optB88-vdW predicts that spinel Ti2LiO4 (space group Fd-3m) has a longitudinal speed of sound of 7.82 km/s, a transverse speed of sound of 4.30 km/s and a Debye temperature of 647 K. Experimentally, Ti2LiO4 (Fd-3m) has a Debye temperature of 685 K (spinel, 10 K, calorimetric, specific heat T^3 term).
r2SCAN+rVV10 predicts that amorphous Si57B33Al10 oxynitride with 16% N (remark: a learned potential made the glass; the cells have voids) has a longitudinal speed of sound of 6.05 km/s and a transverse speed of sound of 3.41 km/s.